DFT results

Q: What does r2SCAN meta-GGA give for CaRhSi (space group P21/c)?
A: The unit cell volume (12 atoms) is 229.4 Å³.

Q: What does rev-vdW-DF2 give for Pb3SeO6 (space group P21/m)?
A: The unit cell volume (20 atoms) is 347.7 Å³ and the volume per atom is 17.38 Å³.

Task: estimate the rigid-ion Morse (force field) result for ZnSiO3 (zinc metasilicate) (space group C2/m) (remark: doubtful: it relaxed to a cell whose proportions differ from the given one's by over 8%).
Answer: unit cell volume 215.8 Å³ and number of atoms in the cell 20

Task: estimate the PET-OMat-S (machine-learned potential) result for Ir8Ni3 (space group C2/m).
Answer: unit cell volume (22 atoms) 299.2 Å³

Task: estimate the r2SCAN+rVV10 result for PaSiAs (space group I4/mmm).
Answer: unit cell volume (Z = 4) 250.6 Å³ and volume per atom 20.88 Å³

Q: What does r2SCAN+rVV10 give for LiTl2InCl6 (space group I4/m)?
A: The unit cell volume (20 atoms) is 497.4 Å³.

Task: estimate the r2SCAN meta-GGA result for Al2InSb3 (space group Cmc21).
Answer: unit cell volume 750.1 Å³, number of formula units Z 4 and volume per atom 31.25 Å³

Task: estimate the DFT (PBEsol) result for RuNiSi2 (space group Pmc21).
Answer: unit cell volume (8 atoms) 100.6 Å³ and volume per atom 12.57 Å³